LiNbOsAl (F-43m) by r2SCAN -> hull distance 0.0 meV/atom, cohesive energy (E$_{coh}$) 5.34 eV per atom, density of states at the Fermi level 0.68 per eV per atom, bare electronic specific heat coefficient γ 6.40 mJ/(mol K²), theoretical density 9.05 g/cm^3, DFT+SOC formation energy -0.408 eV per atom
Ba3Cu2P4 (C2/m) by r2SCAN -> hull distance 81 meV/atom, cohesive energy (E$_{coh}$) 3.91 eV per atom, density of states at the Fermi level 0.38 per eV per atom, bare electronic specific heat coefficient γ 8.19 mJ/(mol K²), theoretical density 5.30 g/cm^3
BiMg$_2$O$_4$ (C2/m) by r2SCAN -> hull distance 120 meV/atom, cohesive energy (E$_{coh}$) 4.49 eV per atom, density of states at the Fermi level 0.18 per eV per atom, bare electronic specific heat coefficient γ 2.87 mJ/(mol K²), theoretical density 5.37 g/cm^3, DFT+SOC formation energy -1.982 eV per atom
BaAgZn$_3$ (Fmm2) by r2SCAN -> hull distance 72 meV/atom, cohesive energy (E$_{coh}$) 2.05 eV per atom, density of states at the Fermi level 0.51 per eV per atom, bare electronic specific heat coefficient γ 5.95 mJ/(mol K²), theoretical density 6.50 g/cm^3
Mn2FePd8 (C2/m) by r2SCAN -> hull distance 24 meV/atom, cohesive energy (E$_{coh}$) 4.29 eV per atom, density of states at the Fermi level 0.44 per eV per atom, bare electronic specific heat coefficient γ 11.3 mJ/(mol K²), theoretical density 10.44 g/cm^3
Y$_3$Cu$_2$Au (P4/mmm) by r2SCAN -> hull distance 29 meV/atom, cohesive energy (E$_{coh}$) 4.38 eV per atom, density of states at the Fermi level 0.53 per eV per atom, bare electronic specific heat coefficient γ 7.56 mJ/(mol K²), theoretical density 7.58 g/cm^3, DFT+SOC formation energy -0.461 eV per atom
Ag$_2$MnV$_2$Te$_6$ (C2/m) by r2SCAN+rVV10 -> hull distance 104 meV/atom, cohesive energy (E$_{coh}$) 3.47 eV per atom, density of states at the Fermi level 0.33 per eV per atom, bare electronic specific heat coefficient γ 8.6 mJ/(mol K²), theoretical density 6.73 g/cm^3, DFT+SOC formation energy -0.316 eV per atom
Zr$_2$MnGe$_2$ (C2/m) by r2SCAN -> hull distance 67 meV/atom, cohesive energy (E$_{coh}$) 5.18 eV per atom, density of states at the Fermi level 0.48 per eV per atom, bare electronic specific heat coefficient γ 5.65 mJ/(mol K²), theoretical density 7.14 g/cm^3
SrCr$_2$P$_2$ (I4/mmm) by r2SCAN -> hull distance 0.0 meV/atom, cohesive energy (E$_{coh}$) 3.92 eV per atom, density of states at the Fermi level 0.45 per eV per atom, bare electronic specific heat coefficient γ 5.35 mJ/(mol K²), theoretical density 4.46 g/cm^3
Nb$_3$MoRu$_2$ (Cmmm) by r2SCAN -> hull distance 15 meV/atom, cohesive energy (E$_{coh}$) 6.53 eV per atom, density of states at the Fermi level 0.61 per eV per atom, bare electronic specific heat coefficient γ 8.64 mJ/(mol K²), theoretical density 9.96 g/cm^3
UNi2Rb2S4 (C2/m) by r2SCAN -> hull distance 31 meV/atom, cohesive energy (E$_{coh}$) 4.38 eV per atom, density of states at the Fermi level 0.46 per eV per atom, bare electronic specific heat coefficient γ 9.81 mJ/(mol K²), theoretical density 5.27 g/cm^3, DFT+SOC formation energy -1.257 eV per atom
SrPd$_4$Sn$_2$ (I4/mcm) by r2SCAN -> hull distance 0.0 meV/atom, cohesive energy (E$_{coh}$) 4.21 eV per atom, density of states at the Fermi level 0.38 per eV per atom, bare electronic specific heat coefficient γ 6.30 mJ/(mol K²), theoretical density 8.81 g/cm^3, DFT+SOC formation energy -0.673 eV per atom
NbFeIr (Imma) by r2SCAN -> hull distance 63 meV/atom, cohesive energy (E$_{coh}$) 6.40 eV per atom, density of states at the Fermi level 0.83 per eV per atom, bare electronic specific heat coefficient γ 5.85 mJ/(mol K²), theoretical density 12.75 g/cm^3, DFT+SOC formation energy -0.341 eV per atom
Y$_6$Sb$_5$Se (C2/m) by r2SCAN+rVV10 -> hull distance 0.0 meV/atom, cohesive energy (E$_{coh}$) 5.09 eV per atom, density of states at the Fermi level 0.19 per eV per atom, bare electronic specific heat coefficient γ 5.3 mJ/(mol K²), theoretical density 5.91 g/cm^3, DFT+SOC formation energy -1.531 eV per atom
ZrCu4Au (F-43m) by r2SCAN -> hull distance 0.0 meV/atom, cohesive energy (E$_{coh}$) 4.40 eV per atom, density of states at the Fermi level 0.62 per eV per atom, bare electronic specific heat coefficient γ 8.76 mJ/(mol K²), theoretical density 10.87 g/cm^3, DFT+SOC formation energy -0.300 eV per atom
Sc2IrPt (P4/mmm) by r2SCAN -> hull distance 13 meV/atom, cohesive energy (E$_{coh}$) 6.42 eV per atom, density of states at the Fermi level 0.41 per eV per atom, bare electronic specific heat coefficient γ 3.88 mJ/(mol K²), theoretical density 11.56 g/cm^3, DFT+SOC formation energy -1.185 eV per atom